Computed values

| crystal | space group | theory | result |
|---|---|---|---|
| La5As4S | I4/mmm | PET-OMat-S (machine-learned potential) | cell volume V (Z = 2) 577.5 Å³ |
| CaCuPd3Zn2 | #42 | N12 | cell volume V (Z = 4) 443.4 Å³ |